Computed values

Q: What does anisotropic Eliashberg theory in r2SCAN give for Lu$_{2}$RhIr [Fm$\bar{3}$m]?
A: The anisotropic Eliashberg T$_{c}$ (r2SCAN) is 0.0 K.

Task: estimate the anisotropic Eliashberg theory in r2SCAN result for SrPdGe$_{3}$ [I4mm].
Answer: anisotropic Eliashberg T$_{c}$ (r2SCAN) 1.3 K
Experimentally, it has a superconducting temperature of 1.5 K (BaNiSn3 type, polycrystal, resistivity).

Task: estimate the anisotropic Eliashberg theory in r2SCAN result for Hf$_{2}$Mo$_{3}$Zn [R$\bar{3}$m].
Answer: anisotropic Eliashberg T$_{c}$ (r2SCAN) 8.2 K

Q: What does anisotropic Eliashberg theory in r2SCAN give for Ti$_{2}$Cu$_{2}$SiP [Pmc2$_{1}$]?
A: The anisotropic Eliashberg T$_{c}$ (r2SCAN) is 0.0 K.

Q: What does anisotropic Eliashberg theory in r2SCAN give for D022-TiGa$_{3}$ [I4/mmm]?
A: The anisotropic Eliashberg T$_{c}$ (r2SCAN) is 0.0 K.

Task: estimate the anisotropic Eliashberg theory in r2SCAN result for TiTaRu2 [R-3m].
Answer: anisotropic Eliashberg T$_{c}$ (r2SCAN) 9.7 K

Q: What does anisotropic Eliashberg theory in r2SCAN give for Pt5InSi [P4/mmm]?
A: The anisotropic Eliashberg T$_{c}$ (r2SCAN) is 0.0 K.

Q: What does anisotropic Eliashberg theory in r2SCAN give for Zn$_{8}$Al [R$\bar{3}$m]?
A: The anisotropic Eliashberg T$_{c}$ (r2SCAN) is 0.8 K.

Task: estimate the anisotropic Eliashberg theory in r2SCAN result for TaH$_{2}$ [Fm$\bar{3}$m].
Answer: anisotropic Eliashberg T$_{c}$ (r2SCAN) 7.7 K

Task: estimate the anisotropic Eliashberg theory in r2SCAN result for AlB2-type ThSi$_{2}$.
Answer: anisotropic Eliashberg T$_{c}$ (r2SCAN) 0.7 K
Experimentally, it has a superconducting temperature of 2.4 K (β).

Task: estimate the anisotropic Eliashberg theory in r2SCAN result for BaNb$_{4}$O$_{6}$ [P4/mmm].
Answer: anisotropic Eliashberg T$_{c}$ (r2SCAN) 0.0 K

Q: What does anisotropic Eliashberg theory in r2SCAN give for SrRh$_{2}$BP [P4/nmm]?
A: The anisotropic Eliashberg T$_{c}$ (r2SCAN) is 2.2 K.